At the a learned potential, harmonic, at constant volume, without any electrons' part, on a structure that the potential relaxed and DFT didn't level, Zr3Be3Si2B (P-62m) shows a harmonic phonon heat capacity at 298 K calculated with a machine-learned potential of 168.3 J/(mol K).